Computed values

When Na2PtC6N6 (P-31m) (+1.5% biaxial strain in the (0001) plane) is calculated with HSE06+BSE, the energy of the lowest bright exciton is 5.410 eV and the refractive index at 589 nm with excitons is 1.695. Experiment gives unstrained Na2PtC6N6 (phase not stated) a refractive index of 1.549 (single crystal, least principal value).
When a Pd$_{7}$Cd$_{4}$Ga$_{6}$(111) slab (#229) is calculated with RPBE (remark: on the Pd6Cd4Ga3 side of (111), next to Cd, Ga and Pd), the energy of N2's fragments side by side in RPBE is 2.19 eV.